Calculated properties

At the DFT-PBEsol level, ordered K0.5Li0.5F [P4/mmm, #123] (remark: doubtful: the cell and its end members may not have kept one structure) shows an energy of mixing from LiF and KF in the Fm-3m structure of 276.8 meV/atom.